Computed values

CuPN$_{2}$ [I$\bar{4}$2d, no. 122] by PET-MAD-S 1.6 (machine-learned potential) => conventional cell volume (Z = 4) 152.8 Å³
K$_{2}$P$_{4}$O$_{11}$ [P1, no. 1] by r2SCAN => cell volume V (Z = 1) 264.4 Å³
Zr$_{4}$CN$_{3}$ [Cmmm, no. 65] by r2SCAN+SOC => unit cell volume 197.1 Å³, number of formula units Z 2
Zr$_{2}$VN [Immm, no. 71] by mBEEF => cell volume V 128.4 Å³, number of atoms in the cell 8, volume per atom 16.05 Å³
FeCoPd$_{2}$ [I4/mmm, no. 139] by r2SCAN => unit cell volume 107.4 Å³, number of formula units Z 2, volume per atom 13.43 Å³
K$_{2}$AgAuSe$_{2}$ [P$\bar{6}$m2, no. 187] by HSE06 => unit-cell volume (Z = 1) 167.3 Å³
CTi$_{3}$O$_{8}$ [P3m1, no. 156] by GFN1-xTB (tight binding) => volume of the unit cell (12 atoms) 213.5 Å³
TaNbN$_{2}$ [Cm, no. 8] by MACE-MPA-0 (machine-learned potential) => unit cell volume 203.9 Å³, number of formula units Z 4, volume per atom 12.74 Å³
HfTiCu2Ge2 [Cmmm] by PBE => conventional cell volume 377.3 Å³, number of atoms in the cell 24
In2AlN3 [Cmc21] by PBEsol => volume of the unit cell 325.5 Å³, number of formula units Z 4, volume per atom 13.56 Å³
Y$_{4}$MnN$_{5}$ [Immm, no. 71] by r2SCAN => volume of the conventional unit cell 273.0 Å³, number of atoms in the cell 20
Cu$_{4}$Sc$_{2}$S$_{5}$ [Cmc2$_{1}$, no. 36] by r2SCAN => unit cell volume (Z = 4) 747.6 Å³
Ca$_{2}$LuCo$_{7}$P$_{3}$ [I$\bar{4}$m2, no. 119] by MACE-MPA-0 (machine-learned potential) => unit cell volume (26 atoms) 376.6 Å³
ordered Hf$_{0.75}$Zr$_{0.25}$C [P4/mmm, no. 123] by WC => unit-cell volume (8 atoms) 99.47 Å³
CoNi$_{3}$Ge$_{2}$ [P2$_{1}$/m, no. 11] by r2SCAN => cell volume (Z = 2) 137.5 Å³
Ti$_{6}$AlC$_{4}$ [Pmma, no. 51] by r2SCAN => unit-cell volume 544.7 Å³, number of formula units Z 4